Computed values

| Compound | Symmetry | Case | Method | Result |
|---|---|---|---|---|
| wolframite-type scandium orthotantalate | - | -2.4% uniaxial strain along [010] | DFT-HSE06 | largest Ta–ligand distance in the first coordination shell 2.117 angstrom |
| Ba2BiTaO6 | C2/m | -3% uniaxial strain along [010] | DFT-HSE06 | largest Ta–ligand distance in the first coordination shell 2.002 angstrom; ⟨ε⊥⟩ 0.880 % |